DFT results

PET-MAD-S 1.6 (machine-learned potential) predicts that Na3Ag2AuF6 (space group C2/m) has a bulk modulus of 39 GPa.

OFR2 predicts that Pt5Co (space group P4/mmm) has a formation energy of -0.04 eV per atom.

PET-MAD-S 1.6 (machine-learned potential) predicts that InHg2AgTeSe3 (space group Cm) has a shear modulus (Hill average) of 12.21 GPa, a Young's modulus (Hill average) of 33.42 GPa, a highest zone-centre vibration of the computed cell of 192.7 cm⁻¹, an energy of mixing from AgHg2InSe4 and AgHg2InTe4 in the I-42m structure of 4.385 meV/atom, a Poisson's ratio (Hill average) of 0.368 and a longitudinal speed of sound in a polycrystal of 2.935 km/s.

r2SCAN gives pentaniobium trisilicide (space group I4/mcm) a mean on site force constant (Nb) of 224 N/m and a mean on site force constant (Si) of 220 N/m.

r2SCAN predicts that NiNbB (space group Cmcm) has an elastic constant (C11) of 392 GPa, an elastic constant (C12) of 162 GPa, an elastic constant (C13) of 200 GPa, an elastic constant (C22) of 470 GPa, an elastic constant (C23) of 133 GPa and an elastic constant (C33) of 441 GPa.

r2SCAN with spin–orbit coupling gives hole transport in IrScF6 (space group R-3) (remark: The holes are so heavy that they may hop rather than move in bands, which the calculation assumes) a Seebeck coefficient at 600 K (doping 1e+18 per cm³) of 823 μV/K, a Seebeck coefficient at 600 K (doping 1e+19 per cm³) of 624 μV/K, a Seebeck coefficient at 600 K (doping 1e+20 per cm³) of 426 μV/K and a Seebeck coefficient at 600 K (doping 1e+21 per cm³) of 228 μV/K.

r2SCAN predicts that Cu3Pd4Ta (space group I4/mmm) has a formation energy of -0.25 eV per atom.

r2SCAN gives the (1 0 0) surface plane of In2Pt (space group Fm-3m) (top layer half a plane of In, then Pt) a surface energy of 1.29 J/m².

PET-MAD-S 1.6 (machine-learned potential) gives Zr2GeC MAX phase (space group P63/mmc) a volume of 16.6 Å³ per atom.

r2SCAN with spin–orbit coupling gives FeB-type HfSi (space group Pnma) (remark: The undoped crystal's own electrons and holes change the coefficient by 10 μV/K or more up to 10²¹ per cm³ at 300 K, up to 10²¹ at 600 K and up to 10²¹ at 900 K, and the second set's often at heavier doping and lower temperature too. Those values, of which some even have their sign reversed, hang on the overlap, and on giving electrons and holes the same relaxation time. HSE06 gives these bands no gap) a undoped Seebeck coefficient (300 K) of -19 μV/K, a undoped Seebeck coefficient (600 K) of -27 μV/K and a undoped Seebeck coefficient (900 K) of -30 μV/K.

LDA gives In2AgPS2 (space group I-4m2) (at the lattice parameters of AgIn2AsS2) (remark: doubtful: the gap is so narrow that the bands may be crossed or inverted) a calculated smallest direct gap of 0.030 eV.

PBEsol gives Be2Cd2STe3 (space group P3m1) a volume of 25.7 Å³ per atom.

r2SCAN+U gives Ta2TiO6 (space group P42/mnm) a largest atomic moment of 1.15 μB, a magnetisation of 0.00 T and a lead of parallel spins over the best other order of -12 meV per magnetic atom.

r2SCAN+U+rVV10 predicts that MgCu2O3 (space group Pmmn) has a density of 5.66 g/cm³ and an energy above competing phases of 17 meV/atom.

r2SCAN gives (110)-oriented WSi2 contact on (001)-oriented silicon, with germanium substituted for silicon at the interface (1.12×10¹⁴/cm²) (remark: an idealized interface; this method failed its lab check) an energy relative to the main interface site (in place of Si, in the interior of Si) of 0.11 eV, an energy relative to the main interface site (in place of Si, in the seventh atomic layer of Si) of 0.10 eV, an energy relative to the main interface site (in place of Si, in the third atomic layer of Si) of 0.07 eV, an energy relative to the main interface site (in place of Si, in the second atomic layer of Si) of 0.07 eV, an energy relative to the main interface site (in place of Si, in the first atomic layer of Si) of 0.00 eV and an energy relative to the main interface site (in place of Si, in the interior of WSi2) of 0.87 eV.

r2SCAN predicts that HfOSe (space group P213) has an electron Frohlich coupling of 1.18, an electron polaron binding of 56 meV, an electron polaron mass of 1.0 m_e, a hole Frohlich coupling of 1.17, a hole polaron binding of 56 meV and a hole polaron mass of 1.3 m_e.

HSEsol predicts that monoclinic indium germanate has a net magnetic moment of 0.00 μB per atom.

HSE06 with spin–orbit coupling predicts that the In0.9375Al0.0625As0.75Sb0.25/AlAsSb (Sb content 75%) heterojunction, coherently strained to (001)-oriented GaSb has an electron barrier from the first layer into the second of 1.073 eV, a hole barrier from the first layer into the second of 0.132 eV, a calculated first layer's gap of 0.175 eV and a calculated second layer's gap of 1.380 eV.

r2SCAN+rVV10 gives titanium arsenide (space group P63/mmc) a calculated band gap of 0.00 eV.

r2SCAN shifted to the HSE06 gap gives SnAlMg30O32 (space group P4/mmm) a refractive index at long wavelengths of 1.81, an electronic permittivity of 3.26, a refractive index at 589 nm of 1.84 and a birefringence at long wavelengths of 0.007.

r2SCAN with spin–orbit coupling predicts that YInSeS (space group P-6m2) (remark: The undoped crystal's own electrons and holes change the coefficient by 10 μV/K or more up to 10¹⁸ per cm³ at 900 K, and the second set's often at heavier doping and lower temperature too. Those values hang on the gap, and on giving electrons and holes the same relaxation time. r2SCAN usually makes a gap too narrow. HSE06 gives these bands a gap of 1.16 eV) has a undoped conductivity over relaxation time (a, 600 K) of 0.00042 ×10¹⁸ per Ω m s, a undoped conductivity over relaxation time (a, 900 K) of 0.017 ×10¹⁸ per Ω m s, a undoped conductivity over relaxation time (c, 600 K) of 0.00081 ×10¹⁸ per Ω m s and a undoped conductivity over relaxation time (c, 900 K) of 0.030 ×10¹⁸ per Ω m s.

r2SCAN predicts that Ca2Ni4PtGe3 (space group P-4m2) has an interband ε2 (3 eV) of 8.4 and an interband ε2 (5 eV) of 7.0.

r2SCAN predicts that TlLi2SbO4 (space group I-42m) has a lowest optical phonon at the zone centre (negative if imaginary) of 74.59 cm⁻¹, a mean electronic relative permittivity of 4.266, a long-wavelength refractive index (mean over directions) of 2.065 and a birefringence (extraordinary less ordinary index) of -0.043.

HSE06 gives silicon at the carbon position (SiC) in β-cadmium oxalate (25% Si doping) a calculated widest gap near the Fermi level of 4.075 eV and a calculated gap between filled and empty levels of 4.075 eV.

r2SCAN predicts that Ag8Cu4La (space group I4/mmm) has a mean Bader charge (La) of 1.63 e, a mean Bader charge (Cu) of -0.01 e and a mean Bader charge (Ag) of -0.20 e.

r2SCAN predicts that SnY2Ge2 (space group Cmmm) has an interband ε2 (3 eV) of 16 and an interband ε2 (5 eV) of 7.6.

HSE06+D3 gives C6H8B2Te4 (space group P-1) (under an applied pressure of 2 GPa) a volume of 14.4 Å³ per atom.

r2SCAN predicts that Sr2NiNbO6 (space group I4/m) has a Curie Weiss temperature of 174 K.

r2SCAN+U gives potassium copper phosphate (space group Cmce) an energy above hull of 0.0 meV/atom and a density of 3.21 g/cm³.

r2SCAN predicts that AgMg4Sc (space group P4/mmm) has a mean Bader basin volume (Sc) of 19.2 Å³, a mean Bader basin volume (Mg) of 17.8 Å³ and a mean Bader basin volume (Ag) of 37.1 Å³.

r2SCAN gives SrLi4P2 (space group R-3m) a static dielectric constant of 14.7.

r2SCAN predicts that SnCu6O8 (space group Fm-3m) has a net magnetic moment of 0.00 μB per atom.